Computed values

compound, symmetry, theory, result
Rb₂AgMnBr₅, #36, r2SCAN+U+rVV10, unit cell volume 1117 Å³; number of formula units Z 4
Sn₃C, #156, RPBE, volume of the conventional unit cell (4 atoms) 102.0 Å³
Ni3In2Bi, P6/mmm, SCAN+rVV10, unit cell volume 103.8 Å³; number of formula units Z 1
RuIrSb6, C2/m, r2SCAN+rVV10, cell volume 801.6 Å³; number of atoms in the cell 32
Na₄BrCl₃, #38, GGA-PBEsol, unit cell volume 512.8 Å³; number of formula units Z 2
MnNi₂, #139, GGA-PBE, cell volume (6 atoms) 70.58 Å³
MgLaInSiO₆, #82, LAK, unit cell volume 215.0 Å³; number of atoms in the cell 20
YAsO3, R3m, HSE, volume of the unit cell (hexagonal axes) 260.9 Å³; number of formula units Z 3
LaRuAsO, #129, r2SCAN+rVV10, unit cell volume 143.7 Å³; number of atoms in the cell 8
CdZnS₂, #160, GGA-PBEsol, unit cell volume (hexagonal axes) 261.9 Å³; number of formula units Z 3
LiSn₄, #187, r²SCAN, unit cell volume (5 atoms) 125.5 Å³
InAlAsSb, Pm, PET-OMAD-S+D3(BJ) (machine-learned potential), volume of the conventional unit cell 220.4 Å³; number of formula units Z 2